Simulation summary

With OFR2, we obtain for Cu$_{3}$Ga (#225) a cell volume of 192.0 Å³, a number of atoms in the cell of 16 and a volume per atom of 12.00 Å³.
Calculations on ScB$_{3}$N$_{4}$ (#38) with r2SCAN yield a cell volume of 129.7 Å³ and a number of formula units Z of 2.
With r2SCAN, we obtain for Cr$_{2}$B (#140) a cell volume of 110.9 Å³, a number of atoms in the cell of 12 and a volume per atom of 9.240 Å³.
With r2SCAN, we obtain for Ti3TaC4 (Pm-3m) a cell volume (8 atoms) of 83.20 Å³.
Calculations on InGaAl2AsPSb2 (P1) with PBEsol yield a cell volume of 210.4 Å³ and a number of atoms in the cell of 8.
With r2SCAN, we obtain for Li4Sn (Imma) a cell volume of 371.8 Å³, a number of atoms in the cell of 20 and a volume per atom of 18.59 Å³.
Calculations on Eu$_{2}$SiO$_{4}$ (#14) with r2SCAN yield a cell volume of 386.7 Å³, a number of formula units Z of 4 and a volume per atom of 13.81 Å³.
With PBE+U, we obtain for Cd4Fe6MoO16 (C2) a cell volume (Z = 2) of 913.1 Å³ and a volume per atom of 16.91 Å³.